Formula	Method	Work of separation [J/m²]	Work of adhesion (at most twice the metal's surface energy) [J/m²]	Contact angle [degrees]	Spacing [Å]
Na(110) bonded to Ta-terminated ε-Fe2N-type Ta2N(10−11)	r2SCAN+rVV10	1.57	0.526	0	2.09